DFT results

* VNO (P2₁/c): r2SCAN meta-GGA unit cell volume 107.1 Å³, number of atoms in the cell 12
* MgZnSn₂O₆ (R3): DFT (PBE) unit-cell volume (hexagonal axes, 30 atoms) 349.3 Å³
* Y₂HgO₄ (C2/m): r2SCAN meta-GGA unit-cell volume 415.2 Å³, number of atoms in the cell 28
* HfZr₅Pd₆ (C2/m): r2SCAN meta-GGA conventional cell volume (24 atoms) 444.0 Å³, volume per atom 18.50 Å³
* Be₂CdZnSe₄ (R3m): DFT-LDA cell volume V (hexagonal axes, 24 atoms) 488.0 Å³
* PbMg₅S₄Se₂ (P3m1): PET-OMat-S (machine-learned potential) unit cell volume 311.4 Å³, number of formula units Z 1
* Ge2SSe (R-3m): DFT (PBE) unit cell volume (hexagonal axes, 12 atoms) 256.2 Å³, volume per atom 21.35 Å³
* C₃H₅N₃O₈ (Cmc2₁): HSE06+D3(BJ) volume of the conventional unit cell (76 atoms) 788.9 Å³
* ScNi (Pm3̄m): rev-vdW-DF2 unit cell volume (2 atoms) 31.00 Å³
* Sr2Rh3Zn (R-3m): DFT (PBEsol) volume of the conventional unit cell (hexagonal axes, Z = 3) 334.1 Å³
* zinc-blende CuCl (F4̄3m): optB86b-vdW volume of the conventional unit cell 154.6 Å³, number of formula units Z 4
* PbTi₂SnO₆ (Amm2): DFT-LDA (remark: doubtful: it relaxed to a cell whose proportions differ from the given one's by over 8%) cell volume (Z = 2) 246.2 Å³
* Ga₃AsSb₂ (P3m1): PET-OMAD-S (machine-learned potential) unit cell volume (Z = 1) 159.3 Å³
* chalcopyrite AgInS₂ (I4̄2d): PBE0 volume of the unit cell 396.2 Å³, number of atoms in the cell 16
* Al4BAs4Sb (R3m): r2SCAN meta-GGA unit cell volume (hexagonal axes) 671.8 Å³, number of formula units Z 3
* Ca₃InN (Pm3̄m): SevenNet-l3i5 (machine-learned potential) unit cell volume 121.3 Å³, number of formula units Z 1